Computed values

With the study of a defect (r²SCAN+rVV10, along one configuration coordinate), we obtain for an antimony-for-tellurium substitution in tetragonal ordered Mg₀.₅Cd₀.₅Te [P4̄m2] a defect electron-phonon coupling strength (Huang-Rhys S) of 16.5 and a width of the acceptor-related luminescence band at room temperature of 0.36 eV.